Simulation summary

| formula | space group | system | functional | remark | result |
|---|---|---|---|---|---|
| ordered Si$_{0.5}$Sn$_{0.25}$Ge$_{0.25}$ | Cc | ε_[001] = -2%, uniaxial | HSE | without LO-TO splitting | highest zone-center phonon frequency 505 cm⁻¹ |
| MgAl$_2$Se$_2$S$_2$ | P2 | - | GGA-PBEsol | - | formation energy -1.06 eV per atom |
| InGa$_2$AlO$_6$ | C2/c | - | r²SCAN | - | electronic permittivity 3.65; ionic permittivity 6.69; refractive index 1.91; birefringence 0.046; reflectance below the gap 0.098; electronic polarisability 12.3 Å³ per formula unit |
| FeP$_2$O$_7$ | Cc | - | r2SCAN+U | - | electron density of states mass 13 m_e; effective density of conduction states at 300 K 1.2e+21 per cm³; distance to the next conduction band of its spin 0.00 eV; hole mass 7.4 m_e; hole density of states mass 8.4 m_e; effective density of valence states at 300 K 6.1e+20 per cm³ |
| Mn$_3$N$_2$ (trimanganese dinitride) | I4/mmm | ε_[001] = -3%, uniaxial | PBEsol+DMFT | not the ground state | largest lasting moment of a d shell in the paramagnet 3.251 μB; largest instantaneous moment of a d shell 3.513 μB |
| C26H22Br2N2O4 | P-1 | - | r2SCAN+rVV10 shifted to the HSE06 gap | - | onset of direct absorption at 1 per μm 4.51 eV; theoretical onset above band gap 0.07 eV; onset of direct absorption at 10 per μm 4.54 eV; direct absorption at 589 nm 0.00 per μm; efficiency of an ideal solar cell 0.5 μm thick by direct absorption 0.0 % |
| Sr4N2ClI | R-3m | - | r²SCAN | doubtful | hole mass (harmonic mean over directions) 4.485 m_e |
| La$_2$Si$_2$O$_7$ (lanthanum pyrosilicate) | C2/m | La-site Eu (EuLa), defect formation energy minimized over growth conditions | r2SCAN with HSE06 band edges | - | formation energy with Fermi level at valence band top (charge +1) -0.29 eV; formation energy with Fermi level at valence band top (charge 0) 0.42 eV; formation energy with Fermi level at valence band top (charge -1) 4.24 eV |
| Ac$_4$Ni$_4$PtHf$_4$Sn$_3$Sb$_2$F$_{10}$ | P3m1 | - | HSE | - | theoretical band gap 0.00 eV |
| Ti$_8$Co$_2$Bi | C2/m | - | r²SCAN | - | volume 16.6 Å³ per atom |
| KPbTbBr6 | P-31c | - | r2SCAN+rVV10 shifted to the HSE06 gap | 4f levels left out | onset of direct absorption at 1 per μm 5.15 eV; theoretical onset above band gap 0.14 eV; onset of direct absorption at 10 per μm 5.15 eV; direct absorption at 589 nm 0.00 per μm; efficiency of an ideal solar cell 0.5 μm thick by direct absorption 0.0 % |
| TmCu2Ge2 | I4/mmm | - | r2SCAN, for the best-conducting or the mean polarisation | above a zero of ε1 at 0.82 eV that is too damped to count | energy of the lowest plasmon for the best-conducting or the mean polarisation 16.57 eV |